Computed values

triclinic Mg1 Mo2 O10 P2 (space group P1, no. 1) | r2SCAN+U | nearest neighbours (P–O) 1.51 Å | nearest neighbours (Mo–O) 1.77 Å | nearest neighbours (Mg–O) 1.95 Å
monoclinic Ca1 P2 Pt1 (space group P2/m, no. 10) | DFT-r2SCAN | nearest neighbours (P–P) 2.24 Å | nearest neighbours (Pt–P) 2.38 Å | nearest neighbours (Ca–P) 2.86 Å
Ruddlesden-Popper K$_{3}$Cu$_{2}$F$_{7}$ | r2SCAN+U | nearest neighbours (Cu–F) 1.89 Å | nearest neighbours (K–F) 2.62 Å
cubic Bi1 F6 Fr2 K1 (space group Fm-3m, no. 225) | DFT-r2SCAN | nearest neighbours (Bi–F) 2.26 Å | nearest neighbours (K–F) 2.56 Å | nearest neighbours (Fr–F) 3.42 Å
Nb5VIr2 (space group P-4m2) | DFT-r2SCAN | nearest neighbours (Nb–V) 2.53 Å | nearest neighbours (Nb–Nb) 2.54 Å | nearest neighbours (Nb–Ir) 2.81 Å
tetragonal Rh6 Ru1 Zn1 (space group P4/mmm, no. 123) | DFT-r2SCAN | nearest neighbours (Rh–Rh) 2.66 Å | nearest neighbours (Ru–Rh) 2.66 Å | nearest neighbours (Rh–Zn) 2.68 Å
NiPt2Sn4 (space group R-3m) | DFT-r2SCAN | nearest neighbours (Ni–Pt) 2.58 Å | nearest neighbours (Pt–Sn) 2.66 Å | nearest neighbours (Ni–Sn) 2.71 Å
CuCrIrO6 (space group Cc) | r2SCAN+U | nearest neighbours (Cr–O) 1.82 Å | nearest neighbours (Ir–O) 1.89 Å | nearest neighbours (Cu–O) 1.96 Å
triclinic H7 Li3 Tc1 (space group P1, no. 1) | DFT-r2SCAN | nearest neighbours (Tc–H) 1.68 Å | nearest neighbours (Li–H) 1.87 Å
rhombohedral C2 Sc3 (space group R-3c, no. 167) | DFT-r2SCAN | nearest neighbours (Sc–C) 2.29 Å
La2Ni3PtSb4 (space group P-4m2) | DFT-r2SCAN | nearest neighbours (Ni–Sb) 2.51 Å | nearest neighbours (Pt–Sb) 2.65 Å | nearest neighbours (La–Ni) 3.34 Å
trigonal Cl9 Mg2 Pu1 Rb3 (space group P-3m1, no. 164) | r2SCAN+rVV10 | nearest neighbours (Mg–Cl) 2.46 Å | nearest neighbours (Pu–Cl) 2.77 Å | nearest neighbours (Rb–Cl) 3.58 Å
orthorhombic Ba4 Mn1 O12 Pu3 (space group Fmm2, no. 42) | DFT-r2SCAN | nearest neighbours (Mn–O) 1.99 Å | nearest neighbours (Pu–O) 2.05 Å | nearest neighbours (Ba–O) 3.00 Å
monoclinic Al2 S2 Se1 (space group C2/m, no. 12) | r2SCAN+rVV10 | nearest neighbours (Al–S) 2.22 Å | nearest neighbours (Al–Se) 2.40 Å
orthorhombic Ge2 Mo1 Pt2 Si1 (space group Pmc2$_{1}$, no. 26) | DFT-r2SCAN | nearest neighbours (Pt–Si) 2.45 Å | nearest neighbours (Pt–Ge) 2.47 Å | nearest neighbours (Mo–Ge) 2.58 Å
monoclinic Ba3 Co4 Cu4 O24 Sr5 (space group Cm, no. 8) | r2SCAN+U | nearest neighbours (Co–O) 1.72 Å | nearest neighbours (Cu–O) 1.91 Å | nearest neighbours (Sr–O) 2.63 Å | nearest neighbours (Ba–O) 2.74 Å